Simulation summary

Q: What does r²SCAN give for Ta3Mn8Al (P3m1)?
A: The resistivity × MFP, worst axis is 50.5 ×10⁻¹⁶ Ω m².